Formula	Space group	Case	Theory	Remark	Result
(11-20) Hf2NbMoC4 surface	R3m, rhombohedral	4.8 Å thick film	r²SCAN	-	mean distance to the nearest neighbour 2.115 Å; distance between the film's outermost nuclei 3.322 Å; shortest distance between two atoms 1.949 Å
CoCu4In	F-43m, cubic	+1.6% (001) biaxial strain, out-of-plane dimension fixed	r²SCAN	doubtful: the cells may be in different spin or electronic states, so their differences needn't come from the stated change	mean distance to the nearest neighbour 2.551 Å; shortest distance from In to its first shell of neighbours 2.840 Å; longest distance from In to its first shell of neighbours 2.979 Å
BaCuBiS3	P2_1/m, monoclinic	+1.5% strain along the [010] axis, no transverse cell relaxation	r²SCAN	-	mean distance to the nearest neighbour 2.651 Å; shortest distance from S to its first shell of neighbours 2.355 Å; longest distance from S to its first shell of neighbours 3.228 Å
Pd5Ag3	Cmmm, orthorhombic	+1.6% strain along the [010] axis, no transverse cell relaxation	r²SCAN	-	mean distance to the nearest neighbour 2.787 Å; shortest distance from Ag to its first shell of neighbours 2.782 Å; longest distance from Ag to its first shell of neighbours 2.872 Å